DFT results

| formula | symmetry | method | volume [Å³ per atom] |
|---|---|---|---|
| Au3 Ca2 | P4/mbm, no. 127 | DFT (r2SCAN) | 23.2 |